DFT results

Within DFT-r2SCAN, Er3O2F5 in Pnma (T/K = 300) is found to have a median mean free path of heat-carrying phonons of 22 nm, a thermal-conductivity-weighted median phonon group velocity of 2.5 km s⁻¹ and a median τ of heat-carrying phonons of 7.9 ps.
Within r2SCAN+rVV10, Y8P3Te4Se in R-3m is found to have an Y 4d contribution to N(E_F) in states per eV per Y atom of 0.53, a P 3p contribution to N(E_F) in states per eV per P atom of 0.049, a Te 5s contribution to N(E_F) in states per eV per Te atom of 0.004, a Te 5p contribution to N(E_F) in states per eV per Te atom of 0.075 and a Se 4p contribution to N(E_F) in states per eV per Se atom of 0.048.